Simulation summary

* BiSbOS2 (space group P4/nmm), (001)-plane biaxial strain: +3%, cell clamped out of plane: r2SCAN+D3(BJ) (remark: without LO-TO splitting) maximum zone-center phonon frequency (no LO-TO splitting) 474 cm^-1
* Ru: PBEsol average DOS within approximately ±0.4 eV of the Fermi level 0.785 states/eV per atom
* Ti2YBaO6 (space group P4/mmm): MACE-MPA-0 (machine-learned potential) bulk modulus 177 GPa
* ZrHf3S8 (space group R-3m), aluminum-for-zirconium substitution (AlZr), at the allowed chemical potentials that minimize its formation energy: r2SCAN+rVV10 with HSE06 band edges defect formation energy with E_F halfway between the VBM and CBM 1.00 eV